r²SCAN predicts that Cs2GaP3O10 in P21/c has a shortest P–O distance of 1.48 angstrom, a shortest Ga–O distance of 1.93 angstrom and a shortest Cs–O distance of 3.00 angstrom.

HSE gives an oxygen monovacancy (V_{O}) in orthorhombic Ba2SiO4 (Wyckoff site 4c, atomic coordinates 0.49, 0.25, 0.58) (remark: further charges may be stable; From another starting structure this defect rearranged the whole cell, so a lower form exists, its energies are upper limits, and its levels may be wrong) a (0/1-) charge transition level above the VBM of 5.99 eV, a (0/1-) charge transition level below the CBM of 0.43 eV, a (1-/2-) charge transition level above the VBM of 6.01 eV and a (1-/2-) charge transition level below the CBM of 0.41 eV.

r2SCAN+rVV10 predicts that GeSbTe glass (atomic ratio Ge:Sb:Te = 28:9:63) (remark: a learned potential made the glass) has a ρ of 5.55 g/cm^3.

r²SCAN predicts that monoclinic CsHSO4 (010) (H termination above half a plane of O, O and CsS) has a surface energy σ of 0.22 J m⁻².

r2SCAN+U+rVV10 predicts that chromium iodide (CrI2) in No. 12 has a total magnetic moment per atom of 0.00 μB/atom.

HSE06 + SOC predicts that conduction-band electrons in Ba2 S2 Se2 Ti1 in No. 139 has a 300 K Seebeck coefficient when doped to 1e+18 carriers per cubic centimeter of -440 μV K⁻¹, a 300 K Seebeck coefficient when doped to 1e+19 carriers per cubic centimeter of -242 μV K⁻¹ and a 300 K Seebeck coefficient when doped to 1e+20 carriers per cubic centimeter of -64 μV K⁻¹.

r2SCAN+rVV10 predicts that C4H18Ca2Cl4O8 in No. 14 has an effective mass of electrons of 0.78 m0.

GGA-PBEsol predicts that Al3 As4 Ga4 N3 in No. 44 ((010) plane strained biaxially by +2%) has a total energy per atom referenced to zero strain of 7.475 meV/atom and a mean in-plane stress σ_∥ (positive = tensile) of 3.592 GPa.

r2SCAN+rVV10 predicts that lanthanum palladium antimonide (LaPdSb) in No. 194 has a density of states at the Fermi level with spin-orbit coupling of 0.19 per eV per atom.

HISS predicts that intermetallic CoPd5Cu6Sn4 in No. 69 has a computed bandgap of 0.00 eV.

r²SCAN gives IrPt2Zn6 in C2/m an occupation n_5d per Ir atom of 8.6, an occupied Ir 5d band centre relative to E_F of -2.35 eV, an occupation n_5d per Pt atom of 9.3, an occupied Pt 5d band centre relative to E_F of -3.58 eV, an occupation n_3d per Zn atom of 10 and an occupied Zn 3d band centre relative to E_F of -7.58 eV.

r2SCAN+U gives Cr2AsO6 in P42/mnm a cell volume per atom of 9.5 Å³/atom.